compound & symmetry & system & theory & result \\
\hline
Gd6MoO12 & R-3 & 300 K & DFT (r2SCAN) & cubic forces at classical thermal displacements percent of harmonic 16; four phonon percent of heat carrying phonons scattering 8; tunnelling percent of conductivity 14 \\
Ca2PtO4 & Pbam & 600 K & DFT (r2SCAN) & cubic forces at classical thermal displacements percent of harmonic 22; four phonon percent of heat carrying phonons scattering 13; tunnelling percent of conductivity 6 \\
Y2OS2 & P21/c & at 300 K & DFT (r2SCAN) & cubic forces at classical thermal displacements percent of harmonic 15; four phonon percent of heat carrying phonons scattering 4; tunnelling percent of conductivity 8 \\
Ca3BiN & P6_3/mmc & 600 K & r²SCAN+rVV10 & cubic forces at classical thermal displacements percent of harmonic 21; four phonon percent of heat carrying phonons scattering 18; tunnelling percent of conductivity 9 \\
TiVO3 & R3c & 600 K & r²SCAN+U & cubic forces at classical thermal displacements percent of harmonic 24; four phonon percent of heat carrying phonons scattering 7; tunnelling percent of conductivity 9 \\
Ho2O2(SO4) & C2/c & 600 K & DFT (r2SCAN) & cubic forces at classical thermal displacements percent of harmonic 18; four phonon percent of heat carrying phonons scattering 16; tunnelling percent of conductivity 21 \\
TaMnFeGe & F-43m & at 600 K & DFT (r2SCAN) & cubic forces at classical thermal displacements percent of harmonic 14; four phonon percent of heat carrying phonons scattering 7; tunnelling percent of conductivity 1 \\
RbMo(SO4)2 & P-3 & at 300 K & r²SCAN+U & cubic forces at classical thermal displacements percent of harmonic 13 \\
Sr6YCr(BO3)6 & R-3 & 600 K & r²SCAN+U & cubic forces at classical thermal displacements percent of harmonic 19; four phonon percent of heat carrying phonons scattering 14; tunnelling percent of conductivity 38 \\
Ca2Sb & I4/mmm & 600 K & r²SCAN+rVV10 & cubic forces at classical thermal displacements percent of harmonic 24; four phonon percent of heat carrying phonons scattering 17; tunnelling percent of conductivity 9 \\
Ag3NSeO3 & R3c & 300 K & DFT (r2SCAN) & cubic forces at classical thermal displacements percent of harmonic 20; four phonon percent of heat carrying phonons scattering 26; tunnelling percent of conductivity 28 \\
MnCrAsO6 & P42nm & at 600 K & r²SCAN+U & cubic forces at classical thermal displacements percent of harmonic 17; four phonon percent of heat carrying phonons scattering 5; tunnelling percent of conductivity 5 \\
Sr2SiO4 & Fddd & 300 K & DFT (r2SCAN) & cubic forces at classical thermal displacements percent of harmonic 15; four phonon percent of heat carrying phonons scattering 6; tunnelling percent of conductivity 7 \\
CsVS2 & C2/c & 300 K & r²SCAN+rVV10 & cubic forces at classical thermal displacements percent of harmonic 19; four phonon percent of heat carrying phonons scattering 15; tunnelling percent of conductivity 4 \\
Ca3P2 & Ia-3 & 600 K & r²SCAN+rVV10 & cubic forces at classical thermal displacements percent of harmonic 26; four phonon percent of heat carrying phonons scattering 6; tunnelling percent of conductivity 20 \\
Sm3WO6(BO3) & P6_3 & 300 K & DFT (r2SCAN) & cubic forces at classical thermal displacements percent of harmonic 14; four phonon percent of heat carrying phonons scattering 6; tunnelling percent of conductivity 14 \\
Bi2MnRuO8 & Cmmm & at 600 K & r²SCAN+U & cubic forces at classical thermal displacements percent of harmonic 23; four phonon percent of heat carrying phonons scattering 10; tunnelling percent of conductivity 14 \\
CsCl-type RhIn & Pm-3m & at 300 K & DFT (r2SCAN) & cubic forces at classical thermal displacements percent of harmonic 18; four phonon percent of heat carrying phonons scattering 15; tunnelling percent of conductivity 1 \\
TiPd4Al5 & P4/mmm & at 300 K & DFT (r2SCAN) & cubic forces at classical thermal displacements percent of harmonic 20; four phonon percent of heat carrying phonons scattering 24; tunnelling percent of conductivity 5 \\
ZnMn3O7 & R-3 & 600 K & r²SCAN+U & cubic forces at classical thermal displacements percent of harmonic 19; four phonon percent of heat carrying phonons scattering 8; tunnelling percent of conductivity 6 \\
CuNi2(PO4)2 & P2_1/c & 300 K & r²SCAN+U & cubic forces at classical thermal displacements percent of harmonic 13; four phonon percent of heat carrying phonons scattering 5; tunnelling percent of conductivity 3 \\
ZnNiF6 & R-3 & 600 K & r²SCAN+U & cubic forces at classical thermal displacements percent of harmonic 24; four phonon percent of heat carrying phonons scattering 17; tunnelling percent of conductivity 14 \\
InAlO3 & P6_3/mmc & 300 K & DFT (r2SCAN) & cubic forces at classical thermal displacements percent of harmonic 14; four phonon percent of heat carrying phonons scattering 3; tunnelling percent of conductivity 1 \\
Ba2Cu7(AsO4)6 & P-1 & at 600 K & DFT (r2SCAN) & cubic forces at classical thermal displacements percent of harmonic 23; four phonon percent of heat carrying phonons scattering 22; tunnelling percent of conductivity 48 \\
HgCd4Te5 & R3m & at 300 K & r²SCAN+rVV10 & cubic forces at classical thermal displacements percent of harmonic 25; four phonon percent of heat carrying phonons scattering 37; tunnelling percent of conductivity 8 \\
TlTmTe2 & R-3m & 300 K & r²SCAN+rVV10 & cubic forces at classical thermal displacements percent of harmonic 22; four phonon percent of heat carrying phonons scattering 18; tunnelling percent of conductivity 6 \\
RbCaSb & P4/nmm & at 600 K & r²SCAN+rVV10 & cubic forces at classical thermal displacements percent of harmonic 29; four phonon percent of heat carrying phonons scattering 24; tunnelling percent of conductivity 10 \\
orthorhombic BeSiN2 & Pna2_1 & 600 K & DFT (r2SCAN) & cubic forces at classical thermal displacements percent of harmonic 15; four phonon percent of heat carrying phonons scattering 6; tunnelling percent of conductivity 1 \\
BaPtV2O8 & P-3 & 600 K & DFT (r2SCAN) & cubic forces at classical thermal displacements percent of harmonic 21; four phonon percent of heat carrying phonons scattering 22; tunnelling percent of conductivity 32 \\
Cu2ZnMnS4 & I-42m & 300 K & DFT (r2SCAN) & cubic forces at classical thermal displacements percent of harmonic 25; four phonon percent of heat carrying phonons scattering 22; tunnelling percent of conductivity 1 \\
anatase-type TaON & - & 600 K & DFT (r2SCAN) & cubic forces at classical thermal displacements percent of harmonic 18; four phonon percent of heat carrying phonons scattering 18; tunnelling percent of conductivity 8 \\
HfVSi2O7 & C2 & at 300 K & r²SCAN+U & cubic forces at classical thermal displacements percent of harmonic 14; four phonon percent of heat carrying phonons scattering 14; tunnelling percent of conductivity 4 \\